DFT results

formula; space group; method; result
Ba1 Se1 Te1; Cc, #9; r²SCAN+rVV10; "volume of the unit cell 442.1 Å³; number of atoms in the cell 12"
Hf1 Pt1 Se4; P-3m1, #164; DFT (LDA); "volume of the conventional unit cell 129.9 Å³; number of formula units Z 1; volume per atom 21.66 Å³"
Sc2Te3; R-3; r²SCAN+rVV10; "unit-cell volume (hexagonal axes) 898.8 Å³; number of atoms in the cell 30; volume per atom 29.96 Å³"
LaFeSi3; I4mm; DFT (r2SCAN); cell volume V (10 atoms) 169.5 Å³
P2 Pb1 Zn1; I-42d, #122; hybrid DFT (HSE06); "unit cell volume (Z = 4) 383.0 Å³; volume per atom 23.94 Å³"
clausthalite (PbSe); -; DFT (PBE); unit-cell volume (8 atoms) 239.9 Å³
Mn1 Se1; R-3m, #166; DFT (PBEsol); volume of the conventional unit cell (hexagonal axes, 6 atoms) 111.6 Å³
Mg1 N1 Ti2; P-3m1, #164; DFT (r2SCAN); unit cell volume (8 atoms) 116.5 Å³
Ag5 Au2 Ca4; P2/m, #10; DFT (r2SCAN); "unit-cell volume 260.4 Å³; number of atoms in the cell 11"
Na1 O7 Sc1 V2; C2, #5; hybrid DFT (HSE06); "unit cell volume 300.5 Å³; number of atoms in the cell 22"
O1 Sr3 Te2; P-3m1, #164; hybrid DFT (HSE06); "conventional cell volume 178.0 Å³; number of atoms in the cell 6"
In1 Te2 Y3; Immm, #71; r²SCAN+rVV10; volume of the conventional unit cell (12 atoms) 351.5 Å³
CsBeNbSe4; I-4; DFT (r2SCAN); "volume of the unit cell (14 atoms) 439.0 Å³; volume per atom 31.36 Å³"
N1 Zr6; R-3, #148; DFT (r2SCAN); unit cell volume (hexagonal axes, 21 atoms) 433.0 Å³
Cr(SO4)2; P1; r²SCAN+U; "cell volume V 421.7 Å³; number of formula units Z 3"
P2 Pd1 Pt1 Y2; P-6m2, #187; DFT (r2SCAN); cell volume (Z = 1) 113.4 Å³